crystal  symmetry  case  method  defect formation energy at mid-gap under the most favorable growth conditions [eV]
zinc-blende InP  F-43m  Cr on In's site  the study of a defect (r2SCAN, against HSE06's band edges)  1.52